DFT results

Compound	Symmetry	Method	Remark	Result
La3SiO2N3	Fmm2	r2SCAN shifted to the HSE06 gap	-	theoretical onset above band gap 0.72 eV; onset of direct absorption at 10 per μm 3.81 eV; direct absorption at 589 nm 0.00 per μm; efficiency of an ideal solar cell 0.5 μm thick by direct absorption 3.6 %
Mn2FeTi3(PO4)6	R3	r2SCAN+U shifted to the HSE06 gap	-	theoretical onset above band gap 0.01 eV; direct absorption at 589 nm 0.00 per μm; efficiency of an ideal solar cell 0.5 μm thick by direct absorption 11.4 %
BaCuP	I41md	r2SCAN shifted to the HSE06 gap	-	theoretical onset above band gap 0.07 eV; onset of direct absorption at 10 per μm 1.83 eV; direct absorption at 589 nm 27 per μm; efficiency of an ideal solar cell 0.5 μm thick by direct absorption 25.9 %
RbAg3Te2	C2/m	r2SCAN+rVV10 shifted to the HSE06 gap	-	theoretical onset above band gap 0.28 eV; onset of direct absorption at 10 per μm 1.96 eV; direct absorption at 589 nm 12 per μm; efficiency of an ideal solar cell 0.5 μm thick by direct absorption 24.4 %
Y3CuSiSe7	P63	r2SCAN shifted to the HSE06 gap	-	theoretical onset above band gap 0.48 eV; onset of direct absorption at 10 per μm 3.32 eV; direct absorption at 589 nm 0.00 per μm; efficiency of an ideal solar cell 0.5 μm thick by direct absorption 5.4 %
KOsH2Br8	P-1	r2SCAN+rVV10 shifted to the HSE06 gap	-	theoretical onset above band gap 0.03 eV; onset of direct absorption at 10 per μm 1.81 eV; direct absorption at 589 nm 22 per μm; efficiency of an ideal solar cell 0.5 μm thick by direct absorption 29.3 %
RbAgPuCl6	P-31c	r2SCAN+rVV10 shifted to the HSE06 gap	-	theoretical onset above band gap 0.04 eV; onset of direct absorption at 10 per μm 2.23 eV; direct absorption at 589 nm 0.13 per μm; efficiency of an ideal solar cell 0.5 μm thick by direct absorption 16.9 %
KPrPdO3	C2/m	r2SCAN shifted to the HSE06 gap	4f levels left out	theoretical onset above band gap 1.01 eV; onset of direct absorption at 10 per μm 3.45 eV; direct absorption at 589 nm 0.00 per μm; efficiency of an ideal solar cell 0.5 μm thick by direct absorption 3.9 %